First-principles data

Formula, Space group, Case, Functional, Remark, Result
TaMoS3Se, P3m1, "Sb substituting for Se (Sb_Se) (next to 3 Ta), 1 of 6 replaced", r2SCAN+D3(BJ)-ATM, -, electronic density of states near the Fermi level (within about 0.4 eV) 0.346 states/eV per atom
Sn2Pt3S5Se5, P3m1, at 4 GPa, TPSS, -, electronic density of states near the Fermi level (within about 0.4 eV) 0.140 states/eV per atom
zirconium palladium antimonide (Zr2PdSb3), P-4m2, "Ti substituting for Zr (Ti_Zr), with 25% titanium", rev-vdW-DF2, -, electronic density of states near the Fermi level (within about 0.4 eV) 0.600 states/eV per atom
barium yttrium boride (BaYB12), P4/mmm, "O substituting for B (O_B) (site 1 of 3), 1 of 24 replaced", r2SCAN+rVV10, -, electronic density of states near the Fermi level (within about 0.4 eV) 0.071 states/eV per atom
V2TaCrNb2C6, C2, -, DFT (PBEsol), not the ground state, electronic density of states near the Fermi level (within about 0.4 eV) 0.544 states/eV per atom; DOS spin polarization near EF 10.54 %; max. Γ phonon freq. (computed cell) 753.2 cm-1; maximum site-projected spin moment 1.124 Bohr magnetons
A15 Nb3Pt, -, -, BLYP, -, electronic density of states near the Fermi level (within about 0.4 eV) 1.196 states/eV per atom
lanthanum platinum arsenide (LaPtAs), P63/mmc, "Zn substituting for As (Zn_As), 1 of 12 replaced", r2SCAN+rVV10, -, electronic density of states near the Fermi level (within about 0.4 eV) 0.305 states/eV per atom
palladium zinc arsenide (Pd14ZnAs), Amm2, "Rh substituting for Pd (Rh_Pd) (site 1 of 7), 1 of 28 replaced", r2SCAN meta-GGA, -, electronic density of states near the Fermi level (within about 0.4 eV) 1.086 states/eV per atom
niobium oxide (NbO2), Pa-3, -, SOGGA11, -, electronic density of states near the Fermi level (within about 0.4 eV) 0.781 states/eV per atom
Ta4C2Se2TeS, Cm, -, BEEF-vdW, -, electronic density of states near the Fermi level (within about 0.4 eV) 0.232 states/eV per atom
Ta4Mo4Si4BC11, P3m1, -, r2SCAN meta-GGA, -, electronic density of states near the Fermi level (within about 0.4 eV) 0.416 states/eV per atom
intermetallic Mg2Rh3In, Cmmm, -, DFT (PBEsol), -, electronic density of states near the Fermi level (within about 0.4 eV) 0.525 states/eV per atom